CoNiGe$_2$Si$_2$ [R$\bar{3}$m, rhombohedral] / SevenNet-l3i5 (machine-learned potential) / cell volume V (hexagonal axes): 250.0 Å³ / number of formula units Z: 3
V$_6$CN$_5$ [P$\bar{3}$m1, trigonal] / PET-OMat-S (machine-learned potential) / cell volume V: 105.9 Å³ / number of atoms in the cell: 12 / volume per atom: 8.829 Å³
LaPdIn2Si [I4mm] / PET-OMat-S (machine-learned potential) / cell volume V: 227.7 Å³ / number of formula units Z: 2
W4Mo5Se20S10 [C2] / HSE06+D3 / cell volume V (Z = 2): 1692 Å³
PbS [R3m, rhombohedral] / vdW-DF-C09 / cell volume V (hexagonal axes): 560.0 Å³ / number of formula units Z: 9 / volume per atom: 31.11 Å³
Tl(NO$_3$)$_2$ [P1, triclinic] / r²SCAN / cell volume V: 263.2 Å³ / number of atoms in the cell: 18
RhCoZnAl [F$\bar{4}$3m, cubic] / LDA / cell volume V (Z = 4): 191.6 Å³
Zn2Mn2SeTe3 [P3m1] / WC / cell volume V: 177.9 Å³ / number of formula units Z: 1
SrO$_2$ [Pnma, orthorhombic] / r²SCAN+rVV10 / cell volume V (12 atoms): 177.6 Å³
Zr$_3$Pt$_2$Si$_4$ [C2/m, monoclinic] / revTPSS / cell volume V: 296.6 Å³ / number of formula units Z: 2
RuSn$_2$ [I4/mcm, tetragonal] / TM / cell volume V: 230.7 Å³ / number of formula units Z: 4 / volume per atom: 19.22 Å³
KTlPuCl$_6$ [Cc, monoclinic] / r²SCAN+U / cell volume V: 1088 Å³ / number of atoms in the cell: 36
tetragonal GeP [I4mm] / PET-OMAD-S (machine-learned potential) / cell volume V: 70.10 Å³ / number of formula units Z: 2
In$_3$GaN$_4$ [R3m, rhombohedral] / r²SCAN / cell volume V (hexagonal axes): 350.3 Å³ / number of formula units Z: 3
CaSb$_2$O$_4$ [C2/m, monoclinic] / PBEsol / cell volume V: 224.6 Å³ / number of atoms in the cell: 14
Hg$_5$Cd$_3$Se$_4$ [P3m1, trigonal] / r²SCAN+rVV10 / cell volume V: 324.8 Å³ / number of atoms in the cell: 12 / volume per atom: 27.07 Å³